{"compound": "CaCu", "space_group": "Pnma", "method": "r²SCAN", "CIE 1976 lightness": 87, "a*": -6, "CIELAB b* (+ yellow, − blue)": 14, "CIELAB chroma C*": 15}
{"compound": "CoGa5Mg", "space_group": "P4/mmm, No. 123", "method": "r²SCAN", "3d orbital population per Co atom (occupied states)": 8.0, "mean energy of the filled cobalt 3d states measured from the Fermi level [eV]": -1.80, "4s orbital population per Ga atom (occupied states)": 1.2, "mean energy of the filled gallium 4s states measured from the Fermi level [eV]": -6.52, "4p orbital population per Ga atom (occupied states)": 2.2, "mean energy of the filled gallium 4p states measured from the Fermi level [eV]": -4.09}
{"compound": "Li3MnTeO6", "space_group": "C2", "method": "r2SCAN+U", "n-type DOS effective mass [mₑ]": 23, "electron effective density of states (Nc) at 300 K [cm⁻³]": 2.9e+21, "energy difference from the first conduction band to the next with the same spin [eV]": 0.87, "hole mass [mₑ]": 12, "m*_DOS,h [mₑ]": 15, "N_V (300 K) [cm⁻³]": 1.5e+21}
{"compound": "C2In2MnMo3", "space_group": "P3m1, No. 156", "method": "GGA-PBEsol", "density of electronic states g(E) within roughly 0.4 eV on either side of the Fermi level [states/eV per atom]": 0.620, "spin polarization near the Fermi level [%]": -18.93, "maximum spin magnetic moment on a single atom [Bohr magnetons]": 1.784}
{"compound": "K3HSe2O8 (tripotassium hydrogen diselenate)", "space_group": "C2/c, No. 15", "method": "HSE", "calculated energy gap [eV]": 5.92}
{"compound": "ScY5", "space_group": "Cm, No. 8", "method": "r²SCAN", "normalized volume derivative of the magnetic moment, (V/M)(dM/dV)": 0.43, "modulus of hydrostatic compression [GPa]": 42.5}
{"compound": "BiCmTe3", "space_group": "R3m, No. 160", "method": "r2SCAN+rVV10 shifted to the HSE06 gap", "zero-frequency electronic refractive index": 3.77, "high-frequency dielectric constant ε_∞": 14.2, "refractive index at a wavelength of 589 nm": 4.83, "optical anisotropy Δn in the long-wavelength limit": 0.239, "birefringence at a wavelength of 589 nm": 0.152, "direct absorption onset at α = 1 μm⁻¹ [eV]": 1.38}
{"compound": "CuFe2Pd8", "space_group": "C2/m, No. 12", "method": "r²SCAN", "magnetisation μ_0M [T]": 0.67, "Fermi-level spin polarization [%]": -65}